First-principles data

According to r2SCAN+SOC, orthorhombic V2NbSi (space group Ama2) (biaxially strained by +0.5% in the (100) plane) has a density of states within about 0.2 eV of the Fermi level of 1.308 states/eV per atom, an energy relative to the unstrained cell of 1.224 meV/atom and a mean in-plane stress, positive in tension of 1.745 GPa.

According to PBEsol, the (001) surface of WSTe (space group F-43m) (15.2 Å film) has a density of states within about 0.2 eV of the Fermi level of 0.689 states/eV per atom.